Computed values

r2SCAN+rVV10 run on Sn(NH3)Br2 (Cm) finished: energy of formation = -0.62 eV/atom; vs observed: Sn(NH3)Br2 (phase not stated): formation enthalpy = -384 kJ/mol (single crystal)
r2SCAN meta-GGA run on LuMg2Zn4 (I4/mmm) finished: energy of formation = -0.20 eV/atom
r2SCAN meta-GGA run on MgIr2Pt (Imm2) finished: energy of formation = -0.29 eV/atom
r2SCAN meta-GGA run on Lu3Co2Ir5B2 (Cm) finished: energy of formation = -0.70 eV/atom
r2SCAN meta-GGA run on Tl2Ge2Se3 (R-3m) finished: energy of formation = -0.26 eV/atom
r2SCAN+rVV10 run on La2IBr2 (C2/m) finished: energy of formation = -1.70 eV/atom
r2SCAN+rVV10 run on KNa3Sr2SnAs4 (P63cm) finished: energy of formation = -0.83 eV/atom
DFT (PBE) run on In2Ga3BSb6 (Pmm2) finished: energy of formation = 0.01 eV/atom
rev-vdW-DF2 run on NaSrSb (P-62m) finished: energy of formation = -0.87 eV/atom
r2SCAN+rVV10 run on Tl2Ag2ThTe4 (C2/m) finished: energy of formation = -0.67 eV/atom
r2SCAN meta-GGA run on GdWRu4Si3 (P4/nmm) finished: energy of formation = -0.65 eV/atom
DFT-LDA run on CaNi2Ga2 (I4/mmm) finished: energy of formation = -0.48 eV/atom
r2SCAN meta-GGA run on W9B4P4 (P-4m2) finished: energy of formation = -0.29 eV/atom
DFT (PBEsol) run on Cs2(BF4)Cl (I4/mcm) finished: energy of formation = -2.74 eV/atom
vdW-DF-cx run on AgAuBr2 (Pccm) finished: energy of formation = -0.17 eV/atom
MACE-MPA-0+D3(BJ) (machine-learned potential) run on Sn3Ge2SiN8 (Pm) finished: energy of formation = -0.17 eV/atom
r2SCAN meta-GGA run on KNaNb2O6 (R3) finished: energy of formation = -2.75 eV/atom
r2SCAN+rVV10 run on InGaSe2 (P63mc) finished: energy of formation = -0.64 eV/atom
r2SCAN+U run on RbNiO3 (P63/mmc) finished: energy of formation = -0.89 eV/atom
r2SCAN+rVV10 run on orthorhombic germanium monoselenide finished: energy of formation = -0.20 eV/atom; vs observed: formation enthalpy = -50.3 kJ/mol (298.15 K, fluorine combustion calorimetry)
r2SCAN+U run on YbCrTeO6 (P21212) finished: energy of formation = -2.27 eV/atom
r2SCAN+rVV10 run on CsAg2GaF6 (R3) finished: energy of formation = -2.28 eV/atom
DFT (PBEsol) run on TiWN (P4/nmm) finished: energy of formation = -0.41 eV/atom
r2SCAN meta-GGA run on germanium diarsenide (Pnma) finished: energy of formation = -0.02 eV/atom
r2SCAN+rVV10 run on zinc diiodide (I-42d) finished: energy of formation = -0.67 eV/atom; vs observed: ZnI2 (I41/acd): formation enthalpy = -49.98 kcal/mol (298 K)
HSE06 hybrid DFT run on chromium trifluoride (Imma) finished: energy of formation = -3.05 eV/atom; vs observed: CrF3 (R-3c): formation enthalpy = -266 kcal/mol (298 K)
MACE-MPA-0 (machine-learned potential) run on InGaO3 (R32) finished: energy of formation = -1.82 eV/atom
DFT (PBE) run on BaCdGe (P63/mmc) finished: energy of formation = -0.49 eV/atom
DFT (PBE) run on LiCaPb (P-6m2) finished: energy of formation = -0.48 eV/atom
r2SCAN meta-GGA run on NaBeP (P4/nmm) finished: energy of formation = -0.56 eV/atom
r2SCAN meta-GGA run on V3Os5Si (R-3) finished: energy of formation = -0.33 eV/atom
r2SCAN+U+rVV10 run on CsNaMnI4 (I222) finished: energy of formation = -1.26 eV/atom